DFT results

Formula	Symmetry	System	Functional	Result
ordered CdTe0.5Se0.25S0.25 (001) surface	#121	half a plane of Cd termination above SeS and, on the other side, half a plane of Cd termination above 2 Te	r2SCAN+rVV10	avg. surface energy γ_s 0.52 J/m²; directionally averaged mean tensile surface stress f 0.0 N/m
ScMgAu2Zn2 (10-10) surface	#164	half a plane of AuZn termination above AuZn and, on the other side, half a plane of AuZn termination above ScMg	r2SCAN meta-GGA	avg. surface energy γ_s 1.42 J/m²; directionally averaged mean tensile surface stress f 0.7 N/m
ordered LaIn0.5Ga0.5 (100) surface	#123	2 La termination above InGa and, on the other side, InGa termination above 2 La	r2SCAN meta-GGA	avg. surface energy γ_s 1.16 J/m²; directionally averaged mean tensile surface stress f 0.8 N/m
Mg2B24C (001) surface	#118	half a plane of B termination above 10 B and, on the other side, half a plane of B termination above Mg	r2SCAN meta-GGA	avg. surface energy γ_s 3.19 J/m²; E − E_VBM of occupied surface states 0.98 eV; unoccupied surface-state depth (E_c − E_ss) 1.51 eV; directionally averaged mean tensile surface stress f 1.6 N/m
ordered Sn0.5Ge0.5Se (012) surface	#26	Se termination above Se and SnGe and, on the other side, Se termination above Se and Sn	r2SCAN+rVV10	avg. surface energy γ_s 0.38 J/m²; directionally averaged mean tensile surface stress f 0.1 N/m
Ti4Zn3Ga (001) surface	#47	TiGa termination above TiZn and, on the other side, TiZn termination above TiZn and TiZn	r2SCAN meta-GGA	avg. surface energy γ_s 1.75 J/m²; directionally averaged mean tensile surface stress f 2.1 N/m
epsilon-nickel nitride (0001) surface	-	N termination above 3 Ni and, on the other side, 3 Ni termination above N	r2SCAN meta-GGA	avg. surface energy γ_s 2.00 J/m²; directionally averaged mean tensile surface stress f 2.5 N/m
Cu2V6O15 (001) surface	#2	2 V termination above 2 O and, on the other side, Cu termination above Cu and 2 O	r2SCAN meta-GGA	avg. surface energy γ_s 0.76 J/m²; directionally averaged mean tensile surface stress f 0.4 N/m
Pb5ZrTi4O15	Cmm2	(150) surface, ending in Pb5O5 over ZrTi4O10 and, on the other side, ending in ZrTi4O10 over Pb5O5	r2SCAN meta-GGA	avg. surface energy γ_s 0.86 J/m²; directionally averaged mean tensile surface stress f 1.7 N/m
Cu2InGaSe4	I-4	(101) surface, ending in Se over In, Se and Ga and, on the other side, ending in Cu over Se	r2SCAN meta-GGA	avg. surface energy γ_s 0.45 J/m²; directionally averaged mean tensile surface stress f 0.0 N/m
ScMnRh2 (100) surface	#123	ScRh termination above MnRh and, on the other side, MnRh termination above ScRh	r2SCAN meta-GGA	avg. surface energy γ_s 1.97 J/m²; directionally averaged mean tensile surface stress f 1.5 N/m
Pt4AlSi3 (100) surface	#6	Si termination above 2 Pt and, on the other side, Si termination above 2 Pt, Si and Al	r2SCAN meta-GGA	avg. surface energy γ_s 1.88 J/m²; directionally averaged mean tensile surface stress f 2.8 N/m
Mg3PdAu2Ga3 (11-21) surface	#189	half a plane of Pd termination above Ga and, on the other side, half a plane of Pd termination above 2 Au	r2SCAN meta-GGA	avg. surface energy γ_s 0.99 J/m²; directionally averaged mean tensile surface stress f 1.2 N/m
PdPtAgZn (101) surface	#99	half a plane of Pd termination above Ag and, on the other side, half a plane of Pd termination above Zn	r2SCAN meta-GGA	avg. surface energy γ_s 1.55 J/m²; directionally averaged mean tensile surface stress f 1.4 N/m
Sc3InS (001) surface	#62	Sc termination above S and, on the other side, In termination above Sc	r2SCAN meta-GGA	avg. surface energy γ_s 1.29 J/m²; directionally averaged mean tensile surface stress f 1.0 N/m
VCr2AlB4 (001) surface	#47	Al termination above Cr and, on the other side, Cr termination above B	r2SCAN meta-GGA	avg. surface energy γ_s 2.32 J/m²; directionally averaged mean tensile surface stress f -0.1 N/m
C10H8Br4CdN2 (11-2) surface	#14	HBr (out of HBr2) termination above N and, on the other side, Br (out of HBr2) termination above Cd, HBr2 and N	r2SCAN+rVV10	avg. surface energy γ_s 0.20 J/m²; directionally averaged mean tensile surface stress f 0.1 N/m
BaCu(SeO3)2	Pmn21	(100) surface, ending in Se over O and, on the other side, ending in Cu over 2 O	r2SCAN meta-GGA	avg. surface energy γ_s 0.47 J/m²; unoccupied surface-state depth (E_c − E_ss) 0.56 eV; directionally averaged mean tensile surface stress f -0.1 N/m
CrNiAs2 (100) surface	#58	As termination above CrNi, As, As, CrNi, As, As, CrNi, As and As and, on the other side, As termination above CrNi, As, As, CrNi and As	r2SCAN meta-GGA	avg. surface energy γ_s 1.35 J/m²; directionally averaged mean tensile surface stress f 1.2 N/m
eta-Ti3NiAl2O (100) surface	-	half a plane of Ti termination above Ti	r2SCAN meta-GGA	avg. surface energy γ_s 2.41 J/m²; directionally averaged mean tensile surface stress f 0.5 N/m
Ca6Zn2O (001) surface	#14	2 Ca termination above O and, on the other side, Ca termination above 2 Zn	r2SCAN meta-GGA	avg. surface energy γ_s 0.65 J/m²; directionally averaged mean tensile surface stress f 0.4 N/m
Ti4GeSi7	I212121	(312) surface, ending in Ti2Si4 over Ti2GeSi3 and, on the other side, ending in Ti2GeSi3 over Ti2Si4	r2SCAN meta-GGA	avg. surface energy γ_s 1.76 J/m²; directionally averaged mean tensile surface stress f 1.1 N/m
Sc2WMn3	C2/m	(20-1) surface, ending in Sc over W and, on the other side, ending in 3 Mn over Sc	r2SCAN meta-GGA	avg. surface energy γ_s 1.87 J/m²; directionally averaged mean tensile surface stress f 0.2 N/m
HfRhCuSn	F-43m	(111) surface, ending in Sn over Rh and, on the other side, ending in Cu over Hf	r2SCAN meta-GGA	avg. surface energy γ_s 1.58 J/m²; directionally averaged mean tensile surface stress f 1.3 N/m